formula	symmetry	functional	result
Au1 Cu1 Sb1	Pmm2	PET-OMat-S (machine-learned potential)	conventional cell volume (Z = 2) 114.3 Å³; volume per atom 19.05 Å³
K1 Li12 Na1 S7	P-6	r²SCAN+rVV10	conventional cell volume (21 atoms) 327.4 Å³
YGa3N4	Pmm2	LDA	conventional cell volume 100.6 Å³; number of formula units Z 1
La3 Sn7	Cmmm	PET-OMat-S (machine-learned potential)	conventional cell volume (Z = 2) 576.0 Å³
Ba1 Ni2 O4 Sr1	C2/m	r2SCAN	conventional cell volume 244.2 Å³; number of formula units Z 2; volume per atom 15.26 Å³
Al1 N1 Ti3	Pm-3m	LAK	conventional cell volume 71.51 Å³; number of atoms in the cell 5; volume per atom 14.30 Å³
Al6 Ba4 O14	I-42m	r2SCAN	conventional cell volume 842.9 Å³; number of atoms in the cell 48
Hg1 Mg2 O6 Zn3	P3m1	HSEsol	conventional cell volume 147.7 Å³; number of atoms in the cell 12; volume per atom 12.31 Å³
CsDyO2	R-3m	PBEsol	conventional cell volume (hexagonal axes, Z = 3) 216.6 Å³
Cr1 F6 In1 Pb1	P3	rVV10	conventional cell volume (9 atoms) 136.3 Å³
CsCl-type RuSi	Pm-3m	r2SCAN	conventional cell volume 24.72 Å³; number of atoms in the cell 2
Mn2 N1	P63/mmc	revTPSS	conventional cell volume (6 atoms) 51.46 Å³; volume per atom 8.576 Å³
Co2 Ir1 Ni1	F222	r²SCAN+rVV10	conventional cell volume (16 atoms) 187.4 Å³
Ca3 Hg1 O4	P4/mmm	PBEsol	conventional cell volume (Z = 1) 109.6 Å³
SmRu2Si2	I4/mmm	r2SCAN	conventional cell volume 169.4 Å³; number of formula units Z 2
Al3PSeS2	Cm	rev-vdW-DF2	conventional cell volume (14 atoms) 320.8 Å³